Simulation summary

formula & space group & method & remark & result \\
\hline
triclinic Ag₃AuHg₂O₈ & P1̄ & HSE & - & unit cell volume 181.1 Å³; number of atoms in the cell 14 \\
hexagonal RbZnBi & P6̄m2 & DFT-LDA & - & cell volume V (Z = 1) 99.94 Å³ \\
VInO2 & R-3m & r²SCAN+D3(BJ) & doubtful: the cells may be in different spin or electronic states, so their differences needn't come from the stated change & unit cell volume (hexagonal axes, 12 atoms) 153.6 Å³; volume per atom 12.80 Å³ \\
Y4Ga2O9 & P21/c & r²SCAN & - & unit cell volume (60 atoms) 841.2 Å³ \\
rhombohedral SnCd₃SSe₃ & R3m & GGA-PBEsol & - & unit cell volume (hexagonal axes, Z = 3) 540.4 Å³; volume per atom 22.52 Å³ \\
ZnGeO3 & C2/c & MACE-MPA-0 (machine-learned potential) & - & unit cell volume (Z = 8) 498.4 Å³; volume per atom 12.46 Å³ \\
HfTiVN3 & P3m1 & GGA-PBE & doubtful & cell volume V 60.40 Å³; number of formula units Z 1 \\
tetragonal NiRu & P4/mmm & GGA-PBE & - & unit cell volume (Z = 1) 24.74 Å³ \\
orthorhombic Ba₃FeSbO₇ & Cmcm & r²SCAN+U & - & conventional cell volume (Z = 4) 711.4 Å³ \\
vacancy-ordered double perovskite cesium hexaiodohafnate & - & GGA-PBE & - & unit cell volume 1732 Å³; number of formula units Z 4 \\
monoclinic Hf₂ZrS₄Se₂ & Cm & rVV10 & - & unit-cell volume 430.4 Å³; number of formula units Z 2 \\
AgAlO2 & P63/mmc & r²SCAN & - & conventional cell volume (Z = 2) 88.08 Å³ \\